{"compound": "orthorhombic AgInSeS", "space_group": "I212121, No. 24", "method": "r²SCAN+rVV10", "conventional cell volume (Z = 4) [Å³]": 412.5}